Simulation summary

r2SCAN predicts that orthorhombic AlAu2Y6 in Immm has a Drude plasma energy ħΩ_p of 1.64 eV, an rms electron group velocity at E_F of 1.71 ×10⁵ m/s, an electrical resistivity times electron MFP of 33.7 ×10⁻¹⁶ Ω m², a lowest free-carrier plasma energy of 1.61 eV, a maximum plasma frequency of 1.68 eV and a ρ_0λ along the best axis of 32.7 ×10⁻¹⁶ Ω m².
r2SCAN gives hexagonal Rh3CaGe2 in P6/mmm a Drude plasma energy ħΩ_p of 5.47 eV, an rms electron group velocity at E_F of 7.04 ×10⁵ m/s, an electrical resistivity times electron MFP of 12.4 ×10⁻¹⁶ Ω m², a lowest free-carrier plasma energy of 3.18 eV, a maximum plasma frequency of 8.35 eV and a ρ_0λ along the best axis of 5.74 ×10⁻¹⁶ Ω m².